Simulation summary

Formula	Symmetry	Method	Result
RbLiTlF5	C2/c	r2SCAN meta-GGA	field gradient Vzz (Rb) 6.72 ×10²¹ V/m²; field gradient's asymmetry (Rb) 0.38; quadrupole coupling size (Rb) 21.7 MHz; highest NQR line (Rb) 11.1 MHz; field gradient Vzz (Li) 0.027 ×10²¹ V/m²; field gradient's asymmetry (Li) 0.28
Hf₂N₂S(011̄1) (P3̄m1) covered by indium disilicate (110) (C2/m)	-	r²SCAN+rVV10	work of separation 1.70 J/m²; shortest distance across 2.08 Å; interface dipole -0.499 eV
Pd₄Pt₅Ga₄	I4/m, No. 87	r2SCAN meta-GGA	states at Fermi level with spin-orbit coupling 0.36 per eV per atom
SrAl₂TeO₆	C2/c, No. 15	r2SCAN meta-GGA	electronic permittivity 3.24; ionic permittivity 5.07; refractive index 1.80; birefringence 0.100; reflectance below the gap 0.082; electronic polarisability 14.2 Å³ per formula unit